DFT results

| crystal | functional | remark | result |
|---|---|---|---|
| CuPd(110) in contact with strontium hafnate (001) (orthorhombic perovskite structure) | r2SCAN+rVV10 with HSE06 band edges | - | Schottky barrier Φ_n 2.53 eV |
| Pnnm NiSb2(010) on Cmcm Gd3NbO7(100) | r2SCAN+rVV10 with HSE06 band edges | this method failed a lab check: a barrier's change between two metals on one substrate; 4f levels left out | Schottky barrier Φ_n 1.25 eV; Schottky barrier Φ_p 3.01 eV |
| trinickel silicide/silicon(001) Schottky contact, with Ti segregation | r2SCAN with HSE06 band edges | this method failed its lab check | Schottky barrier Φ_n 0.50 eV; Schottky barrier Φ_p 0.62 eV |
| titanium disilicide/silicon(001) Schottky contact, with Li segregation | r2SCAN with HSE06 band edges | this method failed its lab check | Schottky barrier Φ_n 0.41 eV; Schottky barrier Φ_p 0.71 eV |
| ZrAg on AlGaN2(0001) | r2SCAN with HSE06 band edges | this method failed its lab check | Schottky barrier Φ_n 1.72 eV; Schottky barrier Φ_p 2.46 eV |
| monolayer MoSi2N4 on NbS2 | r2SCAN+rVV10 with HSE06 band edges | this method failed a lab check: a barrier's change between two contacts, against spectra | Schottky barrier Φ_n 1.973 eV; Schottky barrier Φ_p 0.404 eV |
| molybdenum phosphide (10-10)/BaAu2O4(101) interface | r2SCAN+rVV10 with HSE06 band edges | this method failed a lab check: a barrier's change between two metals on one substrate | Schottky barrier Φ_n 1.09 eV; Schottky barrier Φ_p 1.92 eV |
| single-layer tungsten disulfide/palladium(110) interface | r2SCAN+rVV10 with HSE06 band edges | this method failed a lab check: a barrier's change between two contacts, against spectra | Schottky barrier Φ_n 1.04 eV; Schottky barrier Φ_p 1.03 eV |